Crystal, Space group, Method, Result
TaTi₂, I4/mmm, LDA, net magnetic moment 0.00 μB per formula unit
PtRhGe₂, Pmn2₁, r2SCAN, magnetic moment per formula unit 0.00 μB